Computed values

HfNbAl4 (space group F-43m) by r2SCAN meta-GGA => CIE 1976 lightness 78, colour parameter a* 0.00, colour coordinate b* 1, CIELAB chroma C* 1